compound & space group & case & functional & calculated G₀W₀ quasiparticle band gap [eV] \\
\hline
NaBa$_{6}$Nb(BO$_{3}$)$_{6}$ & R$\bar{3}$ & - & G₀W₀@r2SCAN & 5.44 \\
GaAsSe3 & Cmc21 & - & G₀W₀@r2SCAN & 1.61 \\
cesium aluminum bromide (CsAlBr$_{4}$) & Pnma & atoms: as cut & G₀W₀@r2SCAN & 7.36 \\
KZn(HPO4)(H2PO4)·H2O & P-1 & - & G₀W₀@r2SCAN & 8.26 \\